Computed values

r2SCANh predicts that cubic perovskite BaIrO3 has a unit-cell volume (5 atoms) of 64.70 Å³.

r²SCAN gives Ca2CuAl7 in P-4m2 a unit-cell volume (10 atoms) of 200.5 Å³ and a volume per atom of 20.05 Å³.